DFT results

Calculations on Au2Sc2Sn in P4/mbm with r2SCAN meta-GGA yield a density of 9.83 g/cm³, an energy above competing phases of 50 meV/atom, a cohesive energy of 4.44 eV/atom and a states at Fermi level of 0.34 per eV per atom.
With r2SCAN+U, we obtain for a random alloy of ZnCr1.5Fe0.5O4 in Fd-3m a density of 5.35 g/cm³.